Computed values

SevenNet-l3i5 (machine-learned potential) predicts that Ga3N2P (P63mc) has a volume of the conventional unit cell (Z = 2) of 172.9 Å³.